Calculated properties

At the r2SCAN+rVV10 level, FISr [#129] shows a bulk modulus of 25 GPa.
According to r2SCAN+D4, ScI3 [P63/mmc] has a formation energy of -1.32 eV per atom. As measured, ScI3 (R-3) has a formation enthalpy of -531.7 kJ/mol, or -1.378 eV/atom (298 K).
According to r2SCAN+rVV10, HgLiLuTe3 [#160] has a density of 6.68 g/cm³, an energy above competing phases of 61 meV/atom and a cohesive energy of 3.37 eV/atom.
According to r2SCAN, for the best-conducting or the mean polarisation, Ni2SbTe2 [#194] (remark: above a zero of ε1 at 0.94 eV that is too damped to count) has an energy of the lowest plasmon for the best-conducting or the mean polarisation of 17.91 eV.
According to GGA-PBEsol, delafossite CuGaO2 [#166] (external pressure of 5 GPa) has a shear modulus (Hill average) of 61.76 GPa, a Young's modulus (Hill average) of 167.0 GPa, an elastic constant C11 of 269.9 GPa, an elastic constant C12 of 101.2 GPa and an elastic constant C13 of 125.0 GPa.
According to GGA-PBEsol, BeHgTe3Zn [#156] has a lowest optical phonon at the zone centre (negative if imaginary) of 25.25 cm⁻¹.
At the r²SCAN level, O2SeY2 [#139] shows a volume of 17.6 Å³ per atom.
At the GGA-PBEsol level, ordered ZnS0.5Se0.5 [#115] (-1% (001) biaxial strain) shows a bulk modulus of 75 GPa.
According to PET-MAD-S 1.6+D3(BJ) (machine-learned potential), a two-dimensional crystal of GaSe [#12] (N = 2 layers) has a cleavage energy of 0.25 J/m².
According to GGA-PBEsol, cristobalite-type AsBO4 has a lowest optical phonon at the zone centre (negative if imaginary) of 205.9 cm⁻¹, a mean lattice thermal conductivity at 300 K of 37.15 W/(m K), a lattice thermal conductivity across the c axis at 300 K of 39.44 W/(m K), a lattice thermal conductivity along the c axis at 300 K of 32.58 W/(m K) and a mean lattice thermal conductivity at 300 K with a single isotope of each element of 37.25 W/(m K).
According to r²SCAN, Co2SnU [#225] has a shear modulus of 69.3 GPa and a Young's modulus of 177 GPa.
At the r²SCAN level, rock-salt SY shows a density of states within about 0.2 eV of the Fermi level of 0.440 states/eV per atom, a mean Fermi velocity of 9.024 10⁵ m/s, a Drude plasma energy (mean over directions) of 6.881 eV and a resistivity times mean free path, ρλ (mean over directions) of 10.04 10⁻¹⁶ Ω m².
According to PBE+D3(BJ), a two-dimensional crystal of SSeW [#164] (N = 3 layers) has a cleavage energy of 0.60 J/m².
According to r²SCAN, BaMg3ThN4 [R-3m] has a magnetic moment of 0.00 μB per atom.
At the r2SCAN's bands fitted to HSE06's (with spin-orbit coupling) level, ScSe2Tl [#166] (temperature: 600, bands: hse06, carriers: electrons, doping: 19) shows a band gap of the bands used, in HSE06 with spin-orbit coupling of 0.88 eV.
At the r²SCAN level, LiMgPt [#216] shows a share of sunlight that a flat surface absorbs of 39 %, a plasmonic quality −ε1/ε2 at 633 nm of 0.10, a reflectance at 633 nm of 52 %, a transmittance of daylight through a film 10 nm thick of 26 %, a contrast of the reflectance between polarisations at 633 nm of 0 points and a mean ε2 of the transitions between bands from 800 to 2500 nm of 14.2.